DFT results

formula  symmetry  functional  remark  result
tetragonal ZnMg6O7  I4/mmm  PET-OMAD-S (machine-learned potential)  -  unit cell volume (28 atoms) 264.1 Å³
trigonal Zn2HgMgS4  P3m1  HSE03  -  unit-cell volume 177.1 Å³; number of formula units Z 1
orthorhombic Pb3Si2C3  Fmm2  vdW-DF2  -  unit cell volume (Z = 4) 735.2 Å³
tetragonal Ga5RhCo4  P4/mmm  r²SCAN  -  volume of the conventional unit cell 120.4 Å³; number of atoms in the cell 10
monoclinic AlAg2  C2/c  r²SCAN+rVV10  -  volume of the unit cell (Z = 4) 194.8 Å³; volume per atom 16.24 Å³
orthorhombic RbPS3  Immm  MACE-MPA-0 (machine-learned potential)  -  conventional cell volume 591.0 Å³; number of formula units Z 4; volume per atom 29.55 Å³
tetragonal MnMgN2  I-42d  r²SCAN  -  unit-cell volume (16 atoms) 184.2 Å³
hexagonal SnSeS  P6_3mc  r²SCAN+rVV10  -  unit cell volume 148.6 Å³; number of formula units Z 2
tetragonal AlW4Ta5  P4/mmm  EAM (force field)  -  unit-cell volume (Z = 1) 170.8 Å³
hexagonal ZnScSi  P-6m2  r²SCAN  -  conventional cell volume (Z = 1) 49.08 Å³; volume per atom 16.36 Å³
hexagonal Re3WC4  P-6m2  r²SCAN  -  unit cell volume 80.64 Å³; number of atoms in the cell 8
ZnO  F-43m  PET-MAD-S 1.6+D3(BJ) (machine-learned potential)  -  cell volume 93.39 Å³; number of atoms in the cell 8; volume per atom 11.67 Å³
monoclinic IrNb  P2/m  LDA  -  volume of the unit cell 92.22 Å³; number of formula units Z 3; volume per atom 15.37 Å³
tetragonal Pt6PdCr  P4/mmm  r²SCAN  -  volume of the unit cell (Z = 1) 119.8 Å³
ε1-copper germanide  -  PBEsol  -  cell volume V 97.76 Å³; number of formula units Z 2
trigonal CuOsRe3  P-3m1  r²SCAN  -  volume of the conventional unit cell (Z = 2) 141.1 Å³
orthorhombic NiCo2Si6  Cmmm  PBE  -  volume of the conventional unit cell (Z = 4) 465.3 Å³
NbS2Cl2  C2/m  BLYP  it relaxed far from the starting structure  cell volume (20 atoms) 873.6 Å³; volume per atom 43.68 Å³
monoclinic GaScY2N4  C2/m  PET-OMat-S+D3(BJ) (machine-learned potential)  -  cell volume V (16 atoms) 199.3 Å³
PdIn2  Fm-3m  LDA  -  unit-cell volume 248.5 Å³; number of formula units Z 4
ScZr2Ti  Pmmn  r²SCAN  -  conventional cell volume (Z = 2) 176.7 Å³; volume per atom 22.09 Å³
SnPbPBr  P2/m  r²SCAN  -  cell volume (Z = 2) 228.1 Å³
tetragonal GaPd2Y3  P4/mmm  r²SCAN  -  unit cell volume 131.5 Å³; number of formula units Z 1
NbNi4Ga  P-1  r²SCAN  -  conventional cell volume (Z = 1) 73.04 Å³